Simulation summary

Calculations on PbGe (space group Pmma) with PET-MAD-S 1.6 (machine-learned potential) yield a cell volume (4 atoms) of 127.8 Å³ and a volume per atom of 31.95 Å³.
Calculations on TiTcPdAl (space group F$\bar{4}$3m) with vdW-DF2 yield a unit-cell volume of 252.1 Å³ and a number of formula units Z of 4.
With r2SCAN+rVV10, we obtain for Cs$_2$IrInH$_6$ (space group Fm$\bar{3}$m) a cell volume (40 atoms) of 645.6 Å³.
Calculations on Bi$_3$SbS$_3$ (space group P2$_1$/m) with PET-MAD-S 1.6 (machine-learned potential) yield a cell volume V of 432.7 Å³ and a number of atoms in the cell of 14.
Calculations on chromium(II) orthosilicate (space group Fddd) with r2SCAN yield a unit-cell volume of 610.4 Å³ and a number of formula units Z of 8.
Calculations on Sr2Zn2As3 (space group C2/m) with r2SCAN yield a unit cell volume of 672.0 Å³ and a number of formula units Z of 4.
Calculations on SrPtGe$_2$ (space group Immm) with r2SCAN yield a cell volume V (32 atoms) of 673.6 Å³.
With r2SCAN+SOC, we obtain for Ca$_2$CuS$_3$ (space group Immm) a unit cell volume (Z = 2) of 251.1 Å³ and a volume per atom of 20.93 Å³.
Calculations on AgCo (space group R-3m) with PBE yield a unit cell volume (hexagonal axes) of 87.33 Å³ and a number of formula units Z of 3.
Calculations on La$_4$BrCl$_3$ (space group I4/mmm) with r2SCAN+rVV10 yield a volume of the conventional unit cell of 407.0 Å³ and a number of formula units Z of 2.
Calculations on thortveitite-type magnesium pyroarsenate with r2SCAN yield a unit-cell volume (Z = 2) of 259.6 Å³.
Calculations on Rb3Li2VF9 (space group C2/m) with r2SCAN+U yield a volume of the conventional unit cell (Z = 2) of 443.1 Å³.
With r2SCAN, we obtain for Zr$_{35}$Te (space group P$\bar{6}$m2) a unit-cell volume (Z = 1) of 841.3 Å³ and a volume per atom of 23.37 Å³.
With r2SCAN, we obtain for KLi$_2$Sb$_3$S$_6$ (space group C2/m) a unit cell volume of 560.6 Å³ and a number of formula units Z of 2.
With PBEsol, we obtain for TiCo (space group P4/nmm) a volume of the unit cell (4 atoms) of 52.16 Å³.
Calculations on ScGe$_2$NbO$_8$ (space group I$\bar{4}$) with SevenNet-l3i5+D3(BJ) (machine-learned potential) yield a unit cell volume (24 atoms) of 245.1 Å³.
With PET-MAD-S 1.6 (machine-learned potential), we obtain for Ba$_2$TiSnO$_6$ (space group P4/mmm) a unit-cell volume (10 atoms) of 134.5 Å³.
Calculations on Ra$_2$Ba$_2$O(O$_2$)$_3$ (space group P4/nmm) with HSE06 yield a conventional cell volume (22 atoms) of 402.4 Å³.
With HSE06, we obtain for Cd$_5$Sn$_3$ (space group P4/mmm) a cell volume of 195.9 Å³, a number of atoms in the cell of 8 and a volume per atom of 24.48 Å³.
Calculations on K$_6$Bi$_2$O (space group Amm2) with r2SCAN+rVV10 yield a volume of the conventional unit cell (18 atoms) of 611.6 Å³.
Calculations on Nb$_{12}$Mn$_3$Ru (space group Pm$\bar{3}$m) with r2SCAN yield a conventional cell volume of 266.6 Å³ and a number of atoms in the cell of 16.
With r2SCAN, we obtain for Al$_3$S$_4$ (space group C2/m) a unit-cell volume of 246.4 Å³ and a number of atoms in the cell of 14.
With r2SCAN, we obtain for HoZnAsO (space group P4/nmm) a unit cell volume of 135.4 Å³, a number of formula units Z of 2 and a volume per atom of 16.92 Å³.
Calculations on rock-salt CaO (space group Fm-3m) with vdW-DF3-opt1 yield a unit-cell volume of 108.2 Å³, a number of atoms in the cell of 8 and a volume per atom of 13.53 Å³.
Calculations on BiMg$_2$O$_2$(PO$_4$) (space group Pnma) with r2SCAN yield a volume of the unit cell (40 atoms) of 491.6 Å³ and a volume per atom of 12.29 Å³.
With r2SCAN, we obtain for YAG (space group Pm) a unit-cell volume of 199.4 Å³ and a number of atoms in the cell of 20.
Calculations on KAuS$_2$ (space group Pmmm) with TPSS yield a unit cell volume (Z = 1) of 110.1 Å³.
With HSE06, we obtain for YAlN$_2$ (space group P4/nmm) a volume of the unit cell (Z = 2) of 94.72 Å³.
With r2SCAN+rVV10, we obtain for InSn3Sb (space group Cc) a volume of the unit cell (20 atoms) of 702.6 Å³ and a volume per atom of 35.13 Å³.
With PET-OMat-S (machine-learned potential), we obtain for TaWMo$_2$Si$_8$ (space group Cmm2) a unit cell volume of 333.4 Å³ and a number of formula units Z of 2.
With r2SCAN+D4, we obtain for SbO$_2$(OH) (space group P$\bar{1}$) a cell volume of 113.4 Å³, a number of formula units Z of 2 and a volume per atom of 11.34 Å³.
Calculations on Mg5Se2Te3 (space group R3m) with r2SCAN yield a unit cell volume (hexagonal axes) of 919.6 Å³ and a number of atoms in the cell of 30.